Crystal	Symmetry	Method	Result
Ti$_4$WRu$_3$	P4/mmm, no. 123	PBEsol	conventional cell volume (8 atoms) 115.9 Å³
MgZnCd$_2$Te$_3$Se	Cm, no. 8	r2SCAN	conventional cell volume 501.9 Å³; number of formula units Z 2
CaLaPd	Cmcm, no. 63	SevenNet-l3i5 (machine-learned potential)	conventional cell volume 374.0 Å³; number of atoms in the cell 12; volume per atom 31.17 Å³
Cu2Ge	Fm-3m	rSCAN	conventional cell volume 178.2 Å³; number of formula units Z 4
LaReIn5	P4/mmm	SevenNet-0 (machine-learned potential)	conventional cell volume (7 atoms) 175.3 Å³
La$_2$RuPt$_3$Ga$_4$	P-4m2, no. 115	r2SCAN	conventional cell volume 192.9 Å³; number of atoms in the cell 10; volume per atom 19.29 Å³
Pb$_3$ZrTiSnO$_9$	Cm, no. 8	r2SCAN	conventional cell volume 411.8 Å³; number of atoms in the cell 30
SiO$_2$	I-42d, no. 122	LDA	conventional cell volume 178.0 Å³; number of formula units Z 4
α-MoO3	Pnma	r2SCAN+rVV10	conventional cell volume (16 atoms) 197.8 Å³
YTaO$_4$	Cmmm, no. 65	PBE	conventional cell volume 162.3 Å³; number of formula units Z 2
Pb$_3$CdSnS$_5$	R3m, no. 160	LDA	conventional cell volume (hexagonal axes, Z = 3) 695.9 Å³
YNiAl	P-62m, no. 189	r2SCAN+rVV10	conventional cell volume 161.0 Å³; number of atoms in the cell 9
TiS2	I41/amd	r2SCAN	conventional cell volume (Z = 4) 240.8 Å³
Bi$_5$SiS$_4$	I4/m, no. 87	r2SCAN	conventional cell volume 529.9 Å³; number of atoms in the cell 20
Sr2Au3As	Fmmm	PBEsol	conventional cell volume 1169 Å³; number of formula units Z 8
Hf$_2$FeAu	P4/mmm, no. 123	r2SCAN	conventional cell volume 70.88 Å³; number of atoms in the cell 4
Pb$_2$CdSnTe$_4$	P4/mmm, no. 123	vdW-DF-cx	conventional cell volume (8 atoms) 257.6 Å³
K$_2$Hg$_6$S$_7$	P-42$_1$m, no. 113	HSEsol	conventional cell volume 816.9 Å³; number of formula units Z 2; volume per atom 27.23 Å³
Li$_6$Tc$_3$N$_6$HF$_2$	P6$_3$/mcm, no. 193	r2SCAN	conventional cell volume 311.0 Å³; number of formula units Z 2
TcBe$_2$	P6$_3$/mmc, no. 194	PBE	conventional cell volume (Z = 4) 116.9 Å³
Tl2SeO3	Cmc21	r2SCAN	conventional cell volume 513.4 Å³; number of formula units Z 4; volume per atom 21.39 Å³
Ag$_3$AsSe$_3$	R3c, no. 161	PBE	conventional cell volume (hexagonal axes) 1052 Å³; number of formula units Z 6
ordered Ba$_{1.5}$Sr$_{1.5}$Zn	Immm, no. 71	HSE06	conventional cell volume (16 atoms) 746.5 Å³
SrIrAlO$_6$	P-31c, no. 163	r2SCAN	conventional cell volume 238.9 Å³; number of formula units Z 2